Formula & Symmetry & Case & Functional & Remark & Result \\
\hline
LiCaSbCl6 & P-31c & - & r2SCAN+rVV10 & - & energy above hull 55 meV/atom; cohesive energy 3.45 eV/atom; density 2.85 g/cm³; formation energy with spin-orbit coupling -1.837 eV/atom \\
Hf0.889Zr0.111Se2 & P-3m1 & random alloy & r2SCAN+rVV10 & - & mixing energy 0.2 meV/atom; interaction parameter 0.005 eV per shared site; density 7.16 g/cm³; volume above Vegard's law 0.0 % \\
LiOsO$_{2}$F$_{2}$ & P2$_{1}$/c & - & r²SCAN & - & mean Bader basin volume (Li) 3.1 Å³; mean Bader basin volume (Os) 10.6 Å³; mean Bader basin volume (O) 12.0 Å³; mean Bader basin volume (F) 13.3 Å³ \\
BaAgGaGe2 & I-4m2 & - & r²SCAN & - & electrons per atom (filled shells, Ga 4p) 2.1; band centre from the Fermi level (filled shells, Ga 4p) -4.18 eV; electrons per atom (filled shells, Ge 4s) 1.5; band centre from the Fermi level (filled shells, Ge 4s) -8.78 eV; electrons per atom (filled shells, Ge 4p) 3.2; band centre from the Fermi level (filled shells, Ge 4p) -3.06 eV \\
ordered ZnS$_{0.4}$Se$_{0.6}$ & R3m & - & r²SCAN & - & lowest optical phonon at the zone centre (negative if imaginary) 40.55 cm⁻¹; mean lattice thermal conductivity at 300 K 13.85 W/(m K); lattice thermal conductivity across the c axis at 300 K 15.24 W/(m K); mean lattice thermal conductivity at 300 K with a single isotope of each element 14.43 W/(m K) \\
Mg$_{2}$Pd$_{8}$As & Immm & - & r²SCAN & - & plasma frequency 4.27 eV; rms Fermi velocity 5.90 ×10⁵ m/s; resistivity times mean free path 16.6 ×10⁻¹⁶ Ω m²; lowest plasma frequency 3.96 eV; highest plasma frequency 4.65 eV; resistivity times mean free path along best axis 14.6 ×10⁻¹⁶ Ω m² \\
Ca$_{5}$Bi$_{3}$F & I4/mcm & - & r2SCAN+rVV10 & - & bulk modulus 41 GPa \\
Hf$_{4}$C$_{3}$ & R-3m & - & r²SCAN & - & energy of formation -0.96 eV per atom \\
AgCuCdSiTe$_{4}$ & I-4 & - & r2SCAN+rVV10 & - & lattice thermal conductivity in its best direction at 300 K by the Boltzmann equation in r2SCAN 2.09 W/(m K) \\
amorphous Ni70Pd30 & - & - & r²SCAN & a learned potential made the glass; some cells are partly ordered & harmonic heat capacity (100 K) 0.208 J/(g K); harmonic heat capacity (150 K) 0.267 J/(g K); harmonic heat capacity (200 K) 0.295 J/(g K); harmonic heat capacity (250 K) 0.311 J/(g K); harmonic heat capacity (300 K) 0.320 J/(g K); harmonic heat capacity (400 K) 0.329 J/(g K) \\
YCu$_{6}$In$_{6}$ & Immm & - & r²SCAN & - & bulk modulus 98 GPa \\
Zr$_{3}$WN$_{6}$ & Cmc2$_{1}$ & - & DD-r2SCANH with spin-orbit coupling & - & excess of the least direct gap over the band gap by DD-r2SCANH 0.32 eV \\
BaMgAl$_{3}$ & I-4m2 & under uniaxial strain of +2% in the [100] direction, other dimensions fixed & SevenNet-l3i5 (machine-learned potential) & - & energy relative to the unstrained cell 1.868 meV/atom; uniaxial stress, positive in tension 1.168 GPa \\
Sc$_{2}$CuIn & P4/mmm & - & SG4 & - & lowest optical phonon at the zone centre (negative if imaginary) 108.5 cm⁻¹ \\
Ta$_{3}$Ga$_{2}$C$_{2}$ & R-3m & - & r²SCAN & - & net moment 0.00 μB per atom \\
U$_{2}$Co$_{2}$Al & P4/mbm & - & r²SCAN & metallic, and in good metals electrons carry most of the heat & bulk over shear modulus 3.27; longitudinal sound speed 3.57 km/s; transverse sound speed 1.66 km/s; mean sound speed 1.87 km/s; Debye temperature 216 K; minimum lattice thermal conductivity 0.58 W/(m K) \\
K$_{2}$GeBr$_{4}$ & C2/m & (001) in-plane biaxial strain of +0.5% & BEEF-vdW & - & calculated band gap 2.46 eV \\
Ti3Al2 & R-3m & Hf substituting for Ti (next to 7 Al and 7 Ti), 1 in 21 & r2SCAN+rVV10 & doubtful: it includes the strain energy of another functional's geometry & substitution energy 0.28 eV \\
Cs3RbK2I6 & C2/m & - & r2SCAN+rVV10 & - & energy above hull 27 meV/atom; cohesive energy 2.87 eV/atom; density 3.64 g/cm³; formation energy with spin-orbit coupling -1.710 eV/atom \\
CuFe$_{5}$O$_{8}$ & F-43m & - & r2SCAN+U & - & energy above hull 56 meV/atom; density 5.21 g/cm³ \\
Cd8SeTe7 & R3m & - & Stillinger-Weber (force field) & - & lowest optical phonon at the zone centre (negative if imaginary) 19.75 cm⁻¹ \\
Ag2VF6 & P42/mnm & - & r2SCAN+U & - & electrons per atom (filled shells, Ag 4d) 9.9; band centre from the valence band top (filled shells, Ag 4d) -1.00 eV; electrons per atom (filled shells, V 3d) 2.7; band centre from the valence band top (filled shells, V 3d) -4.17 eV; electrons per atom (filled shells, F 2p) 5.6; band centre from the valence band top (filled shells, F 2p) -4.54 eV \\
La$_{6}$Ir$_{4}$Pd & I-42m & - & r²SCAN & - & states at the Fermi level per eV per atom of its element (La 5d) 0.60; states at the Fermi level per eV per atom of its element (La 4f) 0.057; states at the Fermi level per eV per atom of its element (Ir 5d) 0.18; states at the Fermi level per eV per atom of its element (Pd 4d) 0.11 \\
K$_{5}$SnBi$_{3}$ & P2$_{1}$/c & 119Sn Mössbauer spectrum & r2SCAN+rVV10 & - & isomer shift against CaSnO3 or SnO2 (Sn) 1.99 mm/s; quadrupole splitting (Sn) 0.44 mm/s; field gradient Vzz (Sn) -5.03 ×10²¹ V/m²; field gradient's asymmetry (Sn) 0.54 \\